trigonal SrZrRuO6 (#163) by DFT-r2SCAN => Fermi-level density of states 0.58 per eV per atom
monoclinic TaOBr2Cl (#12) by r2SCAN+rVV10 => effective mass of holes in the b direction 0.91 m0, hole eff. mass (9° from a) 11 m0, hole effective mass at 9° from the normal to the ab plane 46 m0
Zn2Te3O8 (C2/c), Te on Zn's site, in the growth that favours it most by r2SCAN with HSE06 band edges (remark: further charges may be stable) => formation energy (EF = Eg/2) 1.69 eV
orthorhombic Y4PtGa3 (#25) by DFT-r2SCAN => 11 component of the elastic stiffness tensor in Voigt notation 88.8 GPa, 12 component of the elastic stiffness tensor in Voigt notation 72.8 GPa, 13 component of the elastic stiffness tensor in Voigt notation 64.1 GPa, 22 component of the elastic stiffness tensor in Voigt notation 111 GPa, 23 component of the elastic stiffness tensor in Voigt notation 58.0 GPa, 33 component of the elastic stiffness tensor in Voigt notation 121 GPa
tetragonal TiTaMnCo (#99) by DFT-r2SCAN => lightness (L*) 79, CIE a* 1, b* value -3, C* (CIELAB color) 3
moissanite-6H (silicon carbide), Si 2p3/2 level by DFT-HSE06 => core-level binding energy referenced to the VBM 98.82 eV
SiI4 (Pa-3) by revPBE (remark: it relaxed far from the starting structure) => heat of formation -0.44 eV/atom [measured: formation enthalpy -45.3 kcal/mol (298 K)]
monoclinic Hf3NiSi3 (#12) by DFT-r2SCAN => elongation of the Wulff shape 1.05, flatness of the crystal's equilibrium form 1.11, surface area fraction of the dominant form on the equilibrium crystal shape 14 %, weighted surface energy γ̄ (Wulff shape) 2.084 J m-2, energy of formation for a particle 5 nanometres in size -0.628 eV/atom, sphericity of the Wulff shape 0.95
cubic Rh2ZnGa (#225) by DFT-r2SCAN => Drude plasma frequency 6.09 eV, RMS Fermi velocity 8.34 ×10⁵ m/s, electrical resistivity times electron MFP 11.7 ×10⁻¹⁶ Ω m²
rhombohedral VTaC (#160) by DFT-PBEsol (remark: doubtful: the cell is unstable against strain in DFT) => C11 373.8 GPa, C12 140.9 GPa, C13 172.4 GPa, C33 338.5 GPa, C44 -57.54 GPa
monoclinic MgCoMn3O8 (#12) by r2SCAN+U => energy above hull (E_hull) 80 meV/atom, volumetric mass density 4.47 g cm⁻³
monoclinic LaB3O6 (lanthanum metaborate) (#9) by DFT-HSE06 => theoretical electronic band gap 7.01 eV
orthorhombic IrIn3F (#65) by r2SCAN+rVV10 => theoretical electronic band gap 0.00 eV
monoclinic Ni3RuSi4 (#6) by DFT-r2SCAN => 44 component of the elastic stiffness tensor in Voigt notation 128 GPa, 55 component of the elastic stiffness tensor in Voigt notation 141 GPa, 66 component of the elastic stiffness tensor in Voigt notation 137 GPa, 15 component of the elastic stiffness tensor in Voigt notation 5.8 GPa, 25 component of the elastic stiffness tensor in Voigt notation -1.1 GPa, 35 component of the elastic stiffness tensor in Voigt notation -1.2 GPa
Cu3Mg2SbO6 (R-3c) by DFT-r2SCAN => Fröhlich coupling constant α for electrons 0.860, e⁻ polaron binding energy 64 meV, polaron-renormalized electron effective mass 0.78 m0, mean energy of the longitudinal polar phonons 74 meV
trigonal Pb2(BO3)Br (#150), H_i defect by DFT-HSE06 => transition level ε(+1/−1) measured from the VBM 2.85 eV, transition level ε(+1/−1) measured down from the CBM 1.44 eV
KRb2Cu3As2 (R-3m) by DFT-r2SCAN => average electron effective mass 0.46 m0
tetragonal CuAuSn (#139) by DFT-r2SCAN => heat of formation -0.06 eV/atom
InGaS2 (I4/mcm) by DFT-r2SCAN (remark: may be too low, without LO-TO splitting) => maximum phonon wavenumber 397 cm-1
orthorhombic BaZrSe3 (barium zirconium selenide) (#62) by r2SCAN+rVV10 => energy above hull (E_hull) 0.0 meV/atom, cohesive energy 5.23 eV/atom, volumetric mass density 5.66 g cm⁻³
Mg2Zn3STe4 (R3m), +1.5% biaxial strain in the (11-20) plane, other dimensions held by DFT-PBEsol => softest optical mode frequency at q = 0 (negative if unstable) 29.23 cm-1
MgI2 (R-3m), sheet, 3 layers by r2SCAN+D3(BJ) => cleaving energy 0.20 J m-2
cubic Na3SbO3 (#217), O_i defect by r2SCAN with HSE06 band edges => transition level ε(−1/−2) measured from the VBM 3.20 eV, transition level ε(−1/−2) measured down from the CBM 0.88 eV
trigonal K3Lu(PO4)2 (potassium lutetium double phosphate) (#147), V_P^0 defect, phosphorus chemical potential at its upper limit by DFT-r2SCAN => defect formation energy without geometry optimisation 17.10 eV, total moment difference (final − initial) 1 μB